Calculated properties

Crystal & Space group & Method & Remark & La3NbO7–Y3NbO7 mixing energy (Cmcm endmembers as reference) [meV/atom] \\
\hline
LaY2NbO7 & Cmcm & SevenNet-0+D3(BJ) (machine-learned potential) & doubtful: the cell and its end members may not have kept one structure & -26.61 \\